Calculated properties

At the DFT-LDA level, TiSi2-type titanium digermanide shows a unit cell volume of 361.9 Å³, a number of atoms in the cell of 24 and a volume per atom of 15.08 Å³.

At the r²SCAN level, MgCaS2 [R-3m, No. 166] shows a unit cell volume (hexagonal axes, 12 atoms) of 243.0 Å³.

According to PBE0, cubic ruthenium diselenide has a unit cell volume (Z = 4) of 209.0 Å³.

At the r2SCAN+rVV10 level, ordered MoS0.5Te1.5 [Pmn2_1, No. 31] shows a unit cell volume of 286.4 Å³ and a number of atoms in the cell of 12.

According to Stillinger-Weber (force field), Hg5CdS2Se4 [P1, No. 1] has a unit cell volume (Z = 1) of 324.4 Å³.

According to r²SCAN, LiLuF4 [I41/a] has a unit cell volume of 275.1 Å³ and a number of formula units Z of 4.

According to PET-MAD-S 1.6 (machine-learned potential), GaIn2Te3 [Immm, No. 71] has a unit cell volume of 344.0 Å³ and a number of atoms in the cell of 12.

According to PET-OMAD-S (machine-learned potential), ordered K0.75Na0.25I [Pm-3m, No. 221] has a unit cell volume (8 atoms) of 325.5 Å³.

At the BEEF-vdW level, GaZr4Hf2Sb2 [Amm2, No. 38] shows a unit cell volume of 393.5 Å³, a number of atoms in the cell of 18 and a volume per atom of 21.86 Å³.

According to GGA-PBE, AlGa2As3 [Cm, No. 8] has a unit cell volume (24 atoms) of 568.2 Å³.

At the PET-OMAD-S (machine-learned potential) level, Pb2CSn [Ama2] shows a unit cell volume of 408.5 Å³ and a number of atoms in the cell of 16.

According to r²SCAN, Fe2AsS3 [Pm, No. 6] has a unit cell volume (Z = 1) of 85.32 Å³.

According to r²SCAN, Ti5VNi4 [P4/m] has a unit cell volume (10 atoms) of 137.9 Å³.

At the r2SCAN+D3(BJ) level, Sn2MgO3 [Pmmn, No. 59] shows a unit cell volume of 204.8 Å³, a number of formula units Z of 2 and a volume per atom of 17.06 Å³.

At the MS-PBEl level, A15 GaNb3 shows a unit cell volume of 136.7 Å³ and a number of atoms in the cell of 8.

At the r²SCAN level, ordered TaW0.5Mo0.5 [P4mm, No. 99] shows a unit cell volume of 67.08 Å³ and a number of atoms in the cell of 4.